DFT results

Calculations on Si2CGe [P3m1] with PET-OMAD-S (machine-learned potential) yield a cell volume V (Z = 1) of 62.35 Å³. Calculations on rhombohedral MoRe3S4Te4 [R3m] with PET-MAD-S 1.6 (machine-learned potential) yield a cell volume V (hexagonal axes) of 776.2 Å³ and a number of atoms in the cell of 36.